Formula & Space group & Method & Change in the lowest direct HSE06 energy gap per unit volumetric strain [eV] \\
\hline
monoclinic RbCuCl2 & C2/c & HSE06 under pressure (with r2SCAN+rVV10's cells and pressures) & -2.23 \\